Within r²SCAN + SOC, triclinic C<sub>9</sub>H<sub>6</sub>N<sub>2</sub>S [P-1, #2] is found to have a r2SCAN band gap with spin-orbit coupling of 2.03 eV.

Within r2SCAN meta-GGA, tetragonal CuSr<sub>2</sub>O<sub>4</sub> [I4/mmm, #139] (at 4 GPa) is found to have a min. optical phonon freq. at Γ (imag. as negative) of 132.9 cm⁻¹.

Holes in Ag2Ga2GeO6 [C2/m] was studied in r²SCAN + SOC, where its thermopower S with 1e+18 carriers/cm³ at 300 K equals 651 μV K⁻¹, its thermopower S with 1e+19 carriers/cm³ at 300 K equals 453 μV K⁻¹, its thermopower S with 1e+20 carriers/cm³ at 300 K equals 257 μV K⁻¹ and its thermopower S with 1e+21 carriers/cm³ at 300 K equals 81 μV K⁻¹.

Within r²SCAN+rVV10, cubic Li(100) on top of monoclinic TaAs<sub>2</sub>(20-1) is found to have a work of separation per unit area of 2.23 J/m², a shortest interfacial contact distance of 2.41 angstrom and a contact potential difference V<sub>CPD</sub> of -2.07 eV.

tetragonal CuTaTi [P4/nmm, #129] (at 6 GPa) was studied in HSE06 hybrid DFT (remark: without LO-TO splitting), where its ω<sub>max</sub>(Γ) equals 271 cm⁻¹.

NbFe4Zn [F-43m] was studied in r2SCAN meta-GGA, where its K<sub>0</sub> equals 161 GPa.

a trigonal Ti<sub>9</sub>O<sub>2</sub>N<sub>4</sub>(11-23) slab [P-3c1, #165] (outermost layer half a layer of O<sub>2</sub>N<sub>4</sub>, subsurface 9 Ti) was studied in r2SCAN meta-GGA, where its workfunction equals 3.95 eV.

Within r²SCAN+rVV10, FrLaHgS3 [Cmcm] is found to have a francium electric field gradient (V<sub>zz</sub>) of 11.8 ×10²¹ V/m², a lanthanum electric field gradient (V<sub>zz</sub>) of -4.26 ×10²¹ V/m², a La quadrupolar asymmetry parameter η<sub>Q</sub> of 0.70, a magnitude of the La quadrupole coupling constant of 21.2 MHz and a La NQR frequency ν<sub>NQR</sub> (highest line) of 4.31 MHz.

orthorhombic Rh<sub>2</sub>Ca<sub>3</sub>As<sub>2</sub> [Pbcm, #57] was studied in r2SCAN meta-GGA, where its average Bader charge of Ca equals 1.35 e, its average Bader charge of Rh equals -0.94 e and its average Bader charge of As equals -1.10 e.

Within DD-RSH-CAM, Cl at the O position (Cl<sub>O</sub>) in trigonal PbAs<sub>2</sub>O<sub>6</sub> [P-31m, #162] (remark: further charges may be stable) is found to have an E(+/-) - E<sub>VBM</sub> of 3.52 eV and an E<sub>CBM</sub> - E(+/-) of 1.43 eV.

Within r2SCAN meta-GGA, LaRh2Zn3 [P6/mmm] is found to have a real permittivity ε′ at 633 nm of -6.6 and an imaginary part of the dielectric constant at a wavelength of 633 nm of 16.

hexagonal CuNiMg<sub>4</sub> [P6<sub>2</sub>22, #180] was studied in r2SCAN meta-GGA, where its L* value equals 88, its CIELAB a* equals 0.00, its CIELAB b* equals 0.00 and its C*<sub>ab</sub> equals 0.00.

Within DFT (PBEsol), hcp lutecium is found to have a mean density of states in a window of roughly ±0.2 eV centred on E<sub>F</sub> of 1.640 states/eV per atom, a ⟨v<sub>F</sub>⟩ of 3.037 10⁵ m/s, a direction-averaged ω<sub>p</sub> of 4.399 eV, a Drude plasma frequency for light polarized in the basal plane of 3.709 eV, a ħω_p,c of 5.525 eV and a ρ<sub>0λ</sub> averaged over transport directions of 9.382 10⁻¹⁶ Ω m².

monoclinic C<sub>14</sub>H<sub>12</sub>Br<sub>2</sub>O<sub>2</sub> [C2/c, #15] was studied in r²SCAN+rVV10 shifted to the HSE06 gap, where its principal refractive index at 589 nm (axis nearly normal to the ab plane) equals 1.66, its refractive index at 589 nm for light polarized along b equals 1.85 and its refractive index at 589 nm in a direction 3° from the a axis equals 1.97.

trigonal HfZnN<sub>2</sub> [P3m1, #156] (start: r²SCAN) was studied in G0W0 from r²SCAN, where its minimum direct G0W0 band gap (r2SCAN starting point) equals 3.65 eV and its energy of the minimum direct gap above E<sub>g</sub> in r²SCAN-based G₀W₀ equals 0.29 eV.

Hf2TiNi4Sb4 [I-42m] was studied in r2SCAN meta-GGA, where its max. thickness-shear k² equals 0.1 %, its max. e31,f (clamped film) equals 0.15 C m⁻² and its largest energy harvesting figure of merit e<sub>31</sub>,f²/ε equals 0.11 GPa.